Calculated properties

compound & space group & measured & functional & formation energy per atom [eV per atom] \\
\hline
BiHg2BeF7 & Pc & - & DFT-HSE06 & -2.25 \\
Rb2MgO2 & Ibam & - & r2SCAN+rVV10 & -1.88 \\
LuHfSn4 & I41md & - & DFT-r2SCAN & -0.36 \\
gold diantimonide & Pa-3 & formation enthalpy -19.5 kJ/mol (298 K) & DFT-r2SCAN & -0.06 \\
NaSrTaO4 & P4/nmm & - & DFT-HSE06 & -2.79 \\
MnIrTe & F-43m & - & DFT-r2SCAN & -0.27 \\
Ru2ZrIn & Fm-3m & - & DFT-r2SCAN & -0.45 \\
BaSrAl8 & P4/mmm & - & DFT-r2SCAN & -0.27 \\